When Al2Cu [P-3m1] (+1% uniaxial strain along [1-100]) is calculated with PET-MAD-S 1.6 (machine-learned potential), the lowest zone-center optical phonon frequency (negative if imaginary) is 155.7 cm^-1.